Calculated properties

We ran LDA on Ni₂PdCo₃Fe₂ (space group Cmmm, orthorhombic) and found that its unit cell volume (16 atoms) is 172.8 Å³.

We ran r²SCAN+rVV10 on Bi₂SbS₄I (space group C2/m, monoclinic) and found that its volume of the conventional unit cell is 423.2 Å³, its number of formula units Z is 2 and its volume per atom is 26.45 Å³.

We ran r2SCAN on Sr8Al3 (space group P-1) and found that its cell volume (Z = 2) is 869.0 Å³ and its volume per atom is 39.50 Å³.

We ran r2SCAN on molybdenum and found that its volume of the unit cell is 31.36 Å³, its number of atoms in the cell is 2 and its volume per atom is 15.68 Å³.

We ran WC on InAu₂ (space group Fd-3m, cubic) and found that its volume of the conventional unit cell (24 atoms) is 480.4 Å³.

When VNbO5 (space group P4/nmm) is calculated with PBEsol+U+D3(BJ)-ATM, the unit cell volume (Z = 2) is 181.6 Å³ and the volume per atom is 12.97 Å³.

When β-SrBr2 (space group Fm-3m) is calculated with r2SCAN, the unit cell volume (12 atoms) is 406.0 Å³.

We ran r2SCAN on InGaZnO4 (space group R3m) and found that its cell volume V (hexagonal axes) is 246.2 Å³ and its number of formula units Z is 3.